Calculated properties

At the GGA-PBEsol level, tetragonal NbMoTi2C4 (space group P4mm) shows a unit cell volume of 81.96 Å³, a number of atoms in the cell of 8 and a volume per atom of 10.24 Å³.

According to r²SCAN+rVV10, CdI2-type NiTe2 has a unit-cell volume of 67.74 Å³, a number of formula units Z of 1 and a volume per atom of 22.58 Å³.

At the GGA-PBE level, Ag shows a volume of the conventional unit cell of 71.88 Å³ and a number of atoms in the cell of 4.

At the GGA-PBEsol level, HfZr2Pt4Bi4 (space group Aem2) shows a cell volume V (44 atoms) of 1061 Å³.

At the rev-vdW-DF2 level, orthorhombic ZnCuRuZr (space group Pmmm) shows a unit cell volume of 61.35 Å³ and a number of atoms in the cell of 4.

According to SevenNet-0 (machine-learned potential), In4PSb3 (space group P3m1) has a unit cell volume of 271.9 Å³, a number of formula units Z of 1 and a volume per atom of 33.99 Å³.

At the r²SCAN+rVV10+SOC level, orthorhombic OsC4O4 (space group Ibam) shows a unit-cell volume (Z = 4) of 544.7 Å³.

According to rVV10, SiMnSe4 (space group C2/m) has a unit cell volume (12 atoms) of 258.6 Å³.

According to r²SCAN+rVV10, rhombohedral GeSc2Se4 (space group R3m) has a conventional cell volume (hexagonal axes) of 514.8 Å³ and a number of formula units Z of 3.

According to r²SCAN+rVV10, K3InSb2 (space group Ibam) has a unit cell volume of 933.4 Å³ and a number of formula units Z of 4.

According to r²SCAN+rVV10, hexagonal PbCdBa (space group P63/mmc) has a volume of the conventional unit cell (Z = 2) of 208.1 Å³ and a volume per atom of 34.69 Å³.

At the SevenNet-0+D3(BJ) (machine-learned potential) level, LuAsO4 (space group I41/a) shows a volume of the unit cell (24 atoms) of 268.6 Å³.

According to r²SCAN+rVV10, orthorhombic Cu2Ca2Li (space group Cmmm) has a unit cell volume of 235.5 Å³ and a number of formula units Z of 2.

According to r²SCAN, ScNbO4 (space group P21212) has a volume of the unit cell of 140.2 Å³, a number of formula units Z of 2 and a volume per atom of 11.68 Å³.

According to GGA-PBEsol, tetragonal CuNi4Mo (space group I422) has a cell volume V (Z = 2) of 147.0 Å³.

According to r²SCAN, rhombohedral BiCu4P10 (space group R3m) has a unit cell volume (hexagonal axes) of 827.1 Å³ and a number of atoms in the cell of 45.